Computed values

- La6O5I6 (Pmm2): r2SCAN+rVV10 mass per unit volume 5.93 g/cm³, ΔE vs. competing phases 11 meV atom⁻¹, cohesive energy 5.72 eV/atom
- TcBe2 (P63/mmc): DFT-r2SCAN mass per unit volume 6.65 g/cm³, ΔE vs. competing phases -94 meV atom⁻¹, cohesive energy 5.04 eV/atom, density of states at the Fermi energy 0.39 per eV per atom
- Ni9Ga (P-1): DFT-PBE mass per unit volume 8.93 g/cm³, ΔE vs. competing phases 12 meV atom⁻¹, cohesive energy 4.65 eV/atom, density of states at the Fermi energy 1.62 per eV per atom
- Li5Pd2 (Ibam): DFT-r2SCAN mass per unit volume 3.86 g/cm³, ΔE vs. competing phases 70 meV atom⁻¹, cohesive energy 2.53 eV/atom, density of states at the Fermi energy 0.28 per eV per atom
- Cs4Fe2O3Te2 (P-3m1): r2SCAN+rVV10 mass per unit volume 4.73 g/cm³, ΔE vs. competing phases 46 meV atom⁻¹, cohesive energy 3.85 eV/atom
- TlLuS2 (R-3m): r2SCAN+rVV10 mass per unit volume 7.49 g/cm³, cohesive energy 4.96 eV/atom
- TiBe2C2 (P-3m1): r2SCAN+rVV10 mass per unit volume 3.68 g/cm³, ΔE vs. competing phases 17 meV atom⁻¹, cohesive energy 6.19 eV/atom, density of states at the Fermi energy 0.08 per eV per atom
- Ba3PCl3 (Pm-3m): DFT-r2SCAN mass per unit volume 3.48 g/cm³, ΔE vs. competing phases 42 meV atom⁻¹, cohesive energy 4.26 eV/atom
- Co4ZnSi3 (R3): DFT-r2SCAN mass per unit volume 7.29 g/cm³, ΔE vs. competing phases 28 meV atom⁻¹, cohesive energy 4.64 eV/atom, density of states at the Fermi energy 0.21 per eV per atom
- Sc2Rh5SiB2 (P4/mbm): DFT-r2SCAN mass per unit volume 8.44 g/cm³, ΔE vs. competing phases -71 meV atom⁻¹, cohesive energy 6.20 eV/atom, density of states at the Fermi energy 0.20 per eV per atom
- LiGeBr3 (R-3): r2SCAN+rVV10 mass per unit volume 4.00 g/cm³, ΔE vs. competing phases 34 meV atom⁻¹, cohesive energy 3.02 eV/atom
- BaMn2AsP (I4mm): DFT-r2SCAN mass per unit volume 5.25 g/cm³, ΔE vs. competing phases 3 meV atom⁻¹, cohesive energy 3.97 eV/atom
- AuCd4 (Im-3m): DFT-r2SCAN mass per unit volume 8.55 g/cm³, ΔE vs. competing phases 106 meV atom⁻¹, cohesive energy 1.57 eV/atom, density of states at the Fermi energy 0.59 per eV per atom
- layered LiRhO2 (R-3m): DFT-r2SCAN mass per unit volume 6.23 g/cm³
- MnTi2Cl6 (P-31m): r2SCAN+U+rVV10 mass per unit volume 2.92 g/cm³, ΔE vs. competing phases 1 meV atom⁻¹
- RbSH (P21/m): DFT-r2SCAN mass per unit volume 2.47 g/cm³, ΔE vs. competing phases -151 meV atom⁻¹, cohesive energy 2.92 eV/atom
- GdRh2S (Cmcm): DFT-r2SCAN mass per unit volume 8.78 g/cm³, ΔE vs. competing phases 231 meV atom⁻¹, cohesive energy 5.40 eV/atom, density of states at the Fermi energy 0.62 per eV per atom
- Rb2MgZnF6 (P4/mmm): DFT-r2SCAN mass per unit volume 4.57 g/cm³, ΔE vs. competing phases 1 meV atom⁻¹, cohesive energy 4.17 eV/atom
- CaMg2Sb2 (P-3m1): DFT-r2SCAN mass per unit volume 3.89 g/cm³, ΔE vs. competing phases -97 meV atom⁻¹, cohesive energy 3.01 eV/atom [experimental value: density = 3.95 g/cm³ (Al2CaSi2 type, direct density measurement)]
- Li2PdO3 (C2/m): DFT-r2SCAN mass per unit volume 5.18 g/cm³, ΔE vs. competing phases -82 meV atom⁻¹, cohesive energy 4.07 eV/atom
- Tl2PdF4 (P4/mmm): r2SCAN+rVV10 mass per unit volume 7.07 g/cm³, ΔE vs. competing phases 57 meV atom⁻¹, cohesive energy 3.52 eV/atom
- Fe2Si2O7 (C2/m): DFT-r2SCAN mass per unit volume 3.96 g/cm³, ΔE vs. competing phases 66 meV atom⁻¹, cohesive energy 5.85 eV/atom
- GeTa2O7 (F222): DFT-PBE mass per unit volume 5.95 g/cm³, ΔE vs. competing phases 37 meV atom⁻¹, cohesive energy 6.61 eV/atom
- Li5(O2)F3 (P-6m2): DFT-r2SCAN mass per unit volume 2.52 g/cm³, ΔE vs. competing phases 43 meV atom⁻¹, cohesive energy 4.08 eV/atom
- Rb2NiP2 (I4/mmm): DFT-r2SCAN mass per unit volume 2.82 g/cm³, ΔE vs. competing phases 179 meV atom⁻¹, cohesive energy 2.97 eV/atom
- LuZn4 (I4/mmm): DFT-r2SCAN mass per unit volume 8.50 g/cm³, cohesive energy 2.33 eV/atom, density of states at the Fermi energy 0.44 per eV per atom
- NaVO3·H2O (P21): DFT-r2SCAN mass per unit volume 2.65 g/cm³, ΔE vs. competing phases 26 meV atom⁻¹, cohesive energy 4.65 eV/atom
- CsAgTe (I4/mmm): DFT-r2SCAN mass per unit volume 3.83 g/cm³, ΔE vs. competing phases 84 meV atom⁻¹, cohesive energy 2.62 eV/atom
- ZrO2 (Pca21): DFT-r2SCAN mass per unit volume 5.99 g/cm³, ΔE vs. competing phases 17 meV atom⁻¹, cohesive energy 7.52 eV/atom [experimental value: ZrO2 (baddeleyite, P21/c): density = 5.69 g/cm³ (specific gravity of pigment); ZrO2 (phase not stated): cohesive energy = 7.6 eV per atom]
- NaRh6Ge4 (P-6m2): DFT-PBEsol mass per unit volume 9.33 g/cm³, density of states at the Fermi energy 0.60 per eV per atom
- K2Pb2S3 (P2/c): DFT-r2SCAN mass per unit volume 4.16 g/cm³, ΔE vs. competing phases 32 meV atom⁻¹, cohesive energy 3.26 eV/atom
- LiHf2AsSe3 (P-1): DFT-r2SCAN mass per unit volume 6.85 g/cm³, cohesive energy 4.91 eV/atom